Q: What does DFT-r2SCAN give for Sn$_2$In$_2$Ag$_7$ [#12]?
A: The Sn 5s electron count per atom (filled states) is 1.7, the centroid of the occupied Sn 5s PDOS (E$_F$ = 0) is -7.08 eV, the Sn 5p electron count per atom (filled states) is 2.8 and the centroid of the occupied Sn 5p PDOS (E$_F$ = 0) is -3.06 eV.

Task: estimate the DFT-r2SCAN result for Ba2CaPd4In3 [P-4m2].
Answer: In 5p electron count per atom (filled states) 2.3 and centroid of the occupied In 5p PDOS (E$_F$ = 0) -2.18 eV

Q: What does r2SCAN+U+rVV10 give for CuAl(SO$_4$)$_2$Cl·14H$_2$O [#2]?
A: The Cu 3d electron count per atom (filled states) is 9.1, the copper 3d band centre (filled states only, valence band top at zero) is -2.74 eV, the Al 3p electron count per atom (filled states) is 0.7, the aluminum 3p band centre (filled states only, valence band top at zero) is -5.32 eV, the H 1s electron count per atom (filled states) is 0.4 and the hydrogen 1s band centre (filled states only, valence band top at zero) is -7.13 eV.

Q: What does DFT-r2SCAN give for Ag$_3$ClF$_5$ [#12]?
A: The Ag 4d electron count per atom (filled states) is 9.4, the centroid of the occupied Ag 4d PDOS (E$_F$ = 0) is -2.83 eV, the Cl 3p electron count per atom (filled states) is 5.4, the centroid of the occupied Cl 3p PDOS (E$_F$ = 0) is -3.19 eV, the F 2p electron count per atom (filled states) is 5.6 and the centroid of the occupied F 2p PDOS (E$_F$ = 0) is -3.55 eV.

Q: What does DFT-r2SCAN give for Sn$_2$Pd$_8$Mg [#71]?
A: The Pd 4d electron count per atom (filled states) is 9.4, the centroid of the occupied Pd 4d PDOS (E$_F$ = 0) is -2.74 eV, the Sn 5s electron count per atom (filled states) is 1.3, the centroid of the occupied Sn 5s PDOS (E$_F$ = 0) is -8.08 eV, the Sn 5p electron count per atom (filled states) is 2.5 and the centroid of the occupied Sn 5p PDOS (E$_F$ = 0) is -3.88 eV.

Task: estimate the DFT-r2SCAN result for La3BeVS7 [P63].
Answer: La 5d electron count per atom (filled states) 1.7, La 4f electron count per atom (filled states) 0.2, lanthanum 4f band centre (filled states only, valence band top at zero) -1.69 eV, V 3d electron count per atom (filled states) 3.7, vanadium 3d band centre (filled states only, valence band top at zero) -2.05 eV and S 3p electron count per atom (filled states) 4.7

Task: estimate the r2SCAN+rVV10 result for U$_2$CdBa$_3$S$_9$ [#164].
Answer: Ba 5p electron count per atom (filled states) 6.0, barium 5p band centre (filled states only, valence band top at zero) -13.19 eV, Cd 4d electron count per atom (filled states) 10, cadmium 4d band centre (filled states only, valence band top at zero) -7.96 eV, U 6d electron count per atom (filled states) 2.9 and U 5f electron count per atom (filled states) 2.9

Task: estimate the r2SCAN+rVV10 result for Sc$_4$CBr$_4$Cl [#12].
Answer: Sc 3d electron count per atom (filled states) 1.8, centroid of the occupied Sc 3d PDOS (E$_F$ = 0) -2.87 eV, C 2p electron count per atom (filled states) 3.5, centroid of the occupied C 2p PDOS (E$_F$ = 0) -3.03 eV, Br 4p electron count per atom (filled states) 5.3 and centroid of the occupied Br 4p PDOS (E$_F$ = 0) -5.62 eV